[DFT (PBEsol)] In3P2Sb (Cmc2_1): cell volume (Z = 4) = 676.6 Å³, volume per atom = 28.19 Å³
[PET-OMAD-S (machine-learned potential)] TlSrHg2 (Fm-3m): cell volume (Z = 4) = 425.2 Å³
[DFT (r2SCAN)] CoB (Pnma): cell volume = 60.43 Å³, number of formula units Z = 4
[PW91] hcp elemental magnesium: cell volume = 45.74 Å³, number of atoms in the cell = 2
[hybrid DFT (HSE06)] Ge5Sn (Imm2): cell volume (Z = 2) = 297.6 Å³
[DFT (r2SCAN)] cubic LaFeO3 (Pm-3m) (remark: doubtful): cell volume = 58.83 Å³, number of atoms in the cell = 5
[DFT (r2SCAN)] Cs2CdZnF6 (Fm-3m): cell volume (40 atoms) = 652.4 Å³
[DFT (r2SCAN)] CaAg (Pm-3m): cell volume (2 atoms) = 50.08 Å³, volume per atom = 25.04 Å³
[DFT (r2SCAN)] La6CoRhPt2 (R3): cell volume (hexagonal axes) = 896.4 Å³, number of formula units Z = 3, volume per atom = 29.88 Å³
[r2SCAN+rVV10] Fe3VS4 (Cc): cell volume (32 atoms) = 476.2 Å³, volume per atom = 14.88 Å³
[hybrid DFT (HSE06)] Hf4Al3 (P6/mmm): cell volume (Z = 1) = 134.6 Å³
[DFT (r2SCAN)] NiAs-type titanium monoantimonide: cell volume (Z = 2) = 88.08 Å³
[DFT (r2SCAN)] Cu4Mn3ThO12 (Im-3): cell volume = 399.6 Å³, number of atoms in the cell = 40
[DFT (PBE)] Rh3CuPd2 (P-62m): cell volume = 85.84 Å³, number of atoms in the cell = 6
[rSCAN] WMoPt2 (Cmmm): cell volume (8 atoms) = 122.1 Å³, volume per atom = 15.26 Å³
[DFT (PBEsol)] NbRh (Pmma): cell volume = 61.69 Å³, number of atoms in the cell = 4, volume per atom = 15.42 Å³